First-principles data

Rb2Cd3InAs4 [Cm, no. 8] by r2SCAN+rVV10, from the Fermi surface => average plasma frequency 1.83 eV
YRuB2 [Pnma, no. 62] by r2SCAN, from the Fermi surface => average plasma frequency 2.14 eV
V3Ga2Al7 [I4/mmm, no. 139] by r2SCAN, from the Fermi surface => average plasma frequency 1.11 eV
LiMnTe2 [P3m1] by r2SCAN, from the Fermi surface => average plasma frequency 2.72 eV
HfCuSi2 [P4/nmm, no. 129] by r2SCAN+rVV10, from the Fermi surface => average plasma frequency 4.50 eV
SrZnGe [P63/mmc, no. 194] by r2SCAN, from the Fermi surface => average plasma frequency 1.39 eV
V7W3Si6 [P-62m] by r2SCAN, from the Fermi surface => average plasma frequency 2.48 eV
ScNi4B [P6/mmm, no. 191] by r2SCAN, from the Fermi surface => average plasma frequency 3.78 eV